SrMn2As2 in I4/mmm, No. 139 by r2SCAN -> vibrational entropy (50 K) 23.5 J/(mol K), vibrational entropy (100 K) 68.5 J/(mol K), vibrational entropy (200 K) 138.5 J/(mol K), vibrational entropy (298 K) 185.0 J/(mol K), vibrational entropy (600 K) 270.0 J/(mol K), vibrational entropy (1000 K) 333.0 J/(mol K)